DFT results

crystal & space group & theory & result \\
\hline
Ru3Ta & P63/mmc & MACE-MPA-0 (machine-learned potential) & unit cell volume (Z = 2) 119.2 Å³; volume per atom 14.90 Å³ \\
In3YO6 & R3 & LDA & volume of the conventional unit cell (hexagonal axes) 388.8 Å³; number of formula units Z 3; volume per atom 12.96 Å³ \\
HgIn4S3 & P2/c & PET-MAD-S 1.6 (machine-learned potential) & unit-cell volume 378.7 Å³; number of formula units Z 2 \\
TaLiO2 & P63/mmc & r²SCAN & cell volume 75.84 Å³; number of formula units Z 2; volume per atom 9.480 Å³ \\
NbAuAl & I4mm & r²SCAN-L & cell volume V 100.2 Å³; number of formula units Z 2 \\
CoNbAs & Pnma & r²SCAN & volume of the conventional unit cell 166.0 Å³; number of atoms in the cell 12 \\
Zn5Se4S & I-4 & r²SCAN+rVV10 & unit-cell volume 435.4 Å³; number of atoms in the cell 20 \\
Ga4Pt2Y3 & C2/m & r²SCAN & cell volume (Z = 2) 360.6 Å³; volume per atom 20.03 Å³ \\
rubidium metatitanate & Cmcm & r²SCAN+rVV10 & unit cell volume (Z = 4) 410.9 Å³ \\
Ta2Zr2CN & P3m1 & PBEsol & volume of the conventional unit cell (Z = 1) 88.10 Å³ \\
AlGa5P2As4 & R3 & LDA & cell volume (hexagonal axes, Z = 3) 775.3 Å³; volume per atom 21.54 Å³ \\
TaNbCN & P3m1 & PET-OMat-S (machine-learned potential) & volume of the conventional unit cell (Z = 1) 45.33 Å³; volume per atom 11.33 Å³ \\
PbP2O6 & C2 & r²SCAN & unit cell volume (Z = 2) 285.8 Å³ \\
TiGe2O6 & C2 & PBE & unit cell volume (18 atoms) 289.9 Å³ \\
NbLiSO & Pmm2 & MACE-MPA-0 (machine-learned potential) & cell volume V 63.91 Å³; number of formula units Z 1; volume per atom 15.98 Å³ \\
Pt2W5Cr & P-4m2 & SevenNet-0 (machine-learned potential) & unit cell volume (8 atoms) 124.9 Å³ \\